Calculated properties

According to sX-LDA, LiLaTe₂ (lithium lanthanum telluride) (space group R3̄m) has a volume of the unit cell (hexagonal axes, 12 atoms) of 359.9 Å³.
At the DFT-PBE level, Rh₃Pd₃AsTe₂ (space group P6̄2m) shows a unit-cell volume of 152.1 Å³ and a number of formula units Z of 1.
According to DFT-r2SCAN, TaSbO₄ (space group P1̄) has a conventional cell volume of 332.4 Å³ and a number of atoms in the cell of 24.
According to r2SCAN+SOC, Si₅CSn₄ (space group P1) has a cell volume V of 226.8 Å³ and a number of formula units Z of 1.
According to DFT-HSE06, the Li-Ir-Cu compound Li₄IrCu (space group I422) has a volume of the unit cell (12 atoms) of 186.3 Å³.
At the mBEEF level, Ni2PtAl3 (space group P3m1) shows a unit cell volume (Z = 1) of 79.19 Å³.
According to DFT-r2SCAN, ScNiAl (space group Imma) has a volume of the conventional unit cell (Z = 4) of 184.2 Å³.
At the PET-OMat-S (machine-learned potential) level, TiPdGe (titanium palladium germanide) (space group P6̄2m) shows a cell volume of 142.7 Å³ and a number of atoms in the cell of 9.
At the r2SCAN+rVV10 level, Sc₃Se₅ (scandium selenide) (space group C2/m) shows a cell volume V of 780.8 Å³ and a number of formula units Z of 4.
According to DFT-HSE06, tetraphosphorus heptoxide (space group P1) has a conventional cell volume (Z = 1) of 184.2 Å³ and a volume per atom of 16.75 Å³.
At the DFT-PBE level, the Pd-Pb compound Pd₇Pb (space group P4/mmm) shows a unit cell volume of 130.3 Å³ and a number of formula units Z of 1.
At the DFT-PBEsol level, the Mn-Co-Pt-Pd compound MnCo₈Pt₂Pd (space group Amm2) shows a unit cell volume (24 atoms) of 284.7 Å³ and a volume per atom of 11.86 Å³.